First-principles data

Zn<sub>4</sub>HgTe<sub>5</sub> in Imm2, No. 44 | MACE-MPA-0+D3(BJ) (machine-learned potential) | cell volume: 596.5 Å³ | number of formula units Z: 2
TaSiAs in P4/nmm, No. 129 | PET-OMAD-S (machine-learned potential) | volume of the conventional unit cell (6 atoms): 95.05 Å³
full-Heusler VRu<sub>2</sub>Ge | AM05 | cell volume: 209.8 Å³ | number of atoms in the cell: 16
Bi<sub>2</sub>Pd<sub>2</sub>Ba in P4/mmm, No. 123 | DFT (r2SCAN) | unit cell volume (5 atoms): 138.9 Å³
InCu<sub>2</sub>NaI<sub>6</sub> in Cm, No. 8 | DFT (r2SCAN) | cell volume: 675.0 Å³ | number of formula units Z: 2 | volume per atom: 33.75 Å³
BeSrAsH in P3m1, No. 156 | hybrid DFT (HSE06) | unit-cell volume: 64.92 Å³ | number of atoms in the cell: 4
MnTl<sub>2</sub>GeF<sub>6</sub> in Fm-3m, No. 225 | r2SCAN+U | cell volume V (40 atoms): 651.6 Å³ | volume per atom: 16.29 Å³
NaH<sub>2</sub>P<sub>3</sub>O<sub>9</sub> in P-1, No. 2 | DFT-PBEsol | unit cell volume (Z = 2): 307.1 Å³